crystal & space group & system & functional & remark & result & lab value \\
\hline
ordered Rb0.5K1.5O & P-4m2 & - & DFT-r2SCAN & - & mean Rb Bader volume 26.4 Å³; mean K Bader volume 21.0 Å³; mean O Bader volume 22.5 Å³ & - \\
InGa2N3 & Cc & at 300 K & DFT-r2SCAN & - & third-order force as a percentage of the second-order force for classical thermal displacements 15; four-phonon percentage of the total scattering rate of heat-carrying phonons 4; percentage of κ_lat carried by phonon coherences 0.00 & - \\
Ba2HfO4 & I4/mmm & start: r²SCAN & GW (G₀W₀@r2SCAN) & - & calculated band gap Eg 5.33 eV & - \\
L10 NbIr & - & -1.5% uniaxial strain along [100], other dimensions held & DFT (LDA) & - & lowest q = 0 optical phonon frequency ν_opt (minus sign if imaginary) 156.8 cm^-1 & - \\
BaS & P63/mmc & - & DFT-HSE06 & - & calculated direct gap Eg,dir 3.165 eV; Hill shear modulus 22.97 GPa; Young's modulus E in the Hill approximation 58.45 GPa; elastic tensor component C11 67.48 GPa; elastic tensor component C12 31.51 GPa; elastic tensor component C13 22.18 GPa & BaS (phase not stated): smallest direct gap = 3.94 eV (2 K, at X) \\
Na3GeTe3 & P2_1/c & - & DFT-HSE06 & - & formation energy from the elements -0.76 eV atom⁻¹ & - \\
ordered In0.5Al0.5N & Pm & C-for-N substitution (site 2 of 8), 6.25% C & DFT-HSE06 & doubtful: the run may have ended in a false, metastable or unconverged electronic or spin state & calculated widest DOS gap near the Fermi level EF 1.336 eV; calculated highest occupied to lowest unoccupied eigenvalue gap 0.000 eV; net magnetic moment of the simulation cell (spin only) 0.000 μB; highest spin moment of any atom 0.000 μB & In0.5Al0.5N (alloy, wurtzite, P63mc): optical gap = 2.56 eV (film, sputtered on sapphire, degenerate n-type 10^20-10^21 cm-3, Burstein-Moss shifted) \\
LiAs3O8 & C2/m & - & DFT-PBEsol & - & lowest q = 0 optical phonon frequency ν_opt (minus sign if imaginary) -96.28 cm^-1; average high-frequency dielectric constant 3.523; isotropically averaged refractive index n(λ → ∞) 1.877 & - \\
YSc2Pd3 & P4/mmm & (110) surface, 4.7 Å film & DFT-r2SCAN & - & surface formation energy 1.14 J/m^2 & - \\
Mg2TiIr2 & Cmmm & - & DFT-r2SCAN & - & DOS at the Fermi level (SOC included) 0.31 per eV per atom; cohesive energy with SOC 4.80 eV atom⁻¹ & - \\
KCoI3 & P6_3/mmc & - & r2SCAN+U+rVV10 & - & electron mass m* in the basal (ab) plane 14 m_0; electron effective mass me* along the c direction 7.9 m_0 & - \\
Cs4KPu3Cl12 & Im-3m & - & r2SCAN+rVV10 & - & closest Pu–Cl contact distance 2.71 angstrom; closest K–Cl contact distance 2.89 angstrom; closest Cs–Cl contact distance 3.96 angstrom & - \\